DFT results

crystal  space group  theory  result
PbMgSe2  Cm, #8  PET-OMat-S (machine-learned potential)  conventional cell volume (Z = 8) 814.1 Å³
LaNiZnAl  R3m, #160  DFT-LDA  conventional cell volume (hexagonal axes, 12 atoms) 225.7 Å³
K5BiWO4  P21, #4  r2SCAN meta-GGA  conventional cell volume (Z = 4) 1171 Å³; volume per atom 26.61 Å³
MgRhNiIn  F-43m  PET-OMat-S (machine-learned potential)  conventional cell volume (Z = 4) 247.4 Å³; volume per atom 15.46 Å³
PbNbP2O8  C2/m  HISS  conventional cell volume (24 atoms) 332.1 Å³; volume per atom 13.84 Å³
ReAlSi  Cmcm  DFT-LDA  conventional cell volume (Z = 4) 158.0 Å³
GaAlN2  P3m1  PBE+D3  conventional cell volume 88.22 Å³; number of formula units Z 2
Ru4Si3Ge  R3, #146  HSE06 hybrid DFT  conventional cell volume (hexagonal axes) 315.6 Å³; number of formula units Z 3